{"compound": "monoclinic NiSbO2I", "space_group": "P21/m", "method": "r2SCAN+U+rVV10 shifted to the HSE06 gap", "theoretical onset above band gap [eV]": 0.39, "onset of direct absorption at 10 per μm [eV]": 3.47, "direct absorption at 589 nm [per μm]": 0.00, "efficiency of an ideal solar cell 0.5 μm thick by direct absorption [%]": 11.3}